First-principles data

With r²SCAN, we obtain for D019 WCo₃ a per-atom electron population of the occupied W(5d) states of 5.1, a centre of gravity of the occupied W 5d states with respect to the Fermi energy of -3.44 eV, a per-atom electron population of the occupied Co(3d) states of 7.8 and a centre of gravity of the occupied Co 3d states with respect to the Fermi energy of -2.31 eV. With r2SCAN + SOC, we obtain for conduction-band electrons in monoclinic zinc tungstate a Seebeck coefficient at 300 K and a carrier concentration of 1e+18 cm⁻³ of -555 μV K⁻¹, a Seebeck coefficient at 300 K and a carrier concentration of 1e+19 cm⁻³ of -358 μV K⁻¹, a Seebeck coefficient at 300 K and a carrier concentration of 1e+20 cm⁻³ of -176 μV K⁻¹ and a Seebeck coefficient at 300 K and a carrier concentration of 1e+21 cm⁻³ of -61 μV K⁻¹. Calculations on SrMgIr₂Si (P4/nmm) with r²SCAN yield an elastic stiffness C11 of 199 GPa, an elastic stiffness C12 of 78.5 GPa, an elastic stiffness C13 of 84.7 GPa, an elastic stiffness C33 of 187 GPa, an elastic stiffness C44 of 58.6 GPa and an elastic stiffness C66 of 84.9 GPa. Calculations on Na₄CaSi₂Se₆ (C2) with r²SCAN yield an elastic stiffness C11 of 60.8 GPa, an elastic stiffness C12 of 14.3 GPa, an elastic stiffness C13 of 16.9 GPa, an elastic stiffness C22 of 53.9 GPa, an elastic stiffness C23 of 12.5 GPa and an elastic stiffness C33 of 49.5 GPa. With r2SCAN+rVV10, we obtain for InSn₂GeTe₄ (P2/m) a per-atom electron population of the occupied Ge(4s) states of 1.9, a centre of gravity of the occupied Ge 4s states with respect to the Fermi energy of -7.67 eV, a per-atom electron population of the occupied Ge(4p) states of 2.1, a per-atom electron population of the occupied Te(5s) states of 1.7, a centre of gravity of the occupied Te 5s states with respect to the Fermi energy of -11.60 eV and a per-atom electron population of the occupied Te(5p) states of 4.2. With r²SCAN, we obtain for RbCuAl(PO₄)₂ (P2₁/c) an elastic stiffness C11 of 99.5 GPa, an elastic stiffness C12 of 40.1 GPa, an elastic stiffness C13 of 32.8 GPa, an elastic stiffness C22 of 158 GPa, an elastic stiffness C23 of 51.6 GPa and an elastic stiffness C33 of 97.5 GPa. Calculations on a N antisite on the Al site in 4H-aluminum nitride (Wyckoff site 2a, x = 0, y = 0, z = 0) with r2SCAN with HSE06 band edges (remark: further charges may be stable) yield a double donor level (2+/+) above E_v of 1.38 eV, a double donor level (2+/+) below E_c of 3.93 eV, a donor level (+/0) above E_v of 2.34 eV, a donor level (+/0) below E_c of 2.96 eV, an acceptor level (0/-) above E_v of 2.84 eV and an acceptor level (0/-) below E_c of 2.47 eV. Calculations on Zr₃Pd₂PtAl₃ (P6̄2m) with r²SCAN yield a volume of 18 Å³/atom. Calculations on Ag₃Mg₂RuO₆ (C2/m) with r²SCAN yield a maximum spin moment within an atomic sphere of 1.61 Bohr magnetons. With r²SCAN, we obtain for Ba2CdSeO6 (Fm-3m) a CBM effective mass of 0.20 m₀. With r²SCAN, we obtain for In₂GaS (Cmcm) (-1% (010) biaxial strain) a lattice parameter a of 4.103 angstrom, a b of 21.59 angstrom, a length of lattice vector c of 4.000 angstrom, a crystal density of 6.215 g/cm^3, an average nearest-neighbor distance ⟨d_NN⟩ of 2.755 angstrom and a smallest first-neighbour distance of sulfur of 2.664 angstrom. Calculations on HgZn₄SSe₄ (I4̄m2) with HSE06 yield a calculated minimum direct energy gap of 1.770 eV. With rVV10, we obtain for delta-aluminum oxide hydroxide (Pmn2₁) an elastic modulus C33 of 305 GPa, an elastic modulus C44 of 143 GPa and an elastic modulus C66 of 113 GPa. With HSE06 + SOC, we obtain for zinc-blende boron phosphide an electrical conductivity per relaxation time σ/τ of the undoped material at 900 K of 9e-05 ×10¹⁸ per Ω m s. Calculations on the (100) facet of FrNa₂P (Pmmn) (9.9 Å thick film) with SCAN+rVV10 yield a valence band maximum below the vacuum level of 2.8 eV. Calculations on Sc₆In₂N (Fm3̄m) with HSE06 (remark: doubtful: it includes the strain energy of another functional's geometry) yield a ΔE_f of -0.8 eV/atom.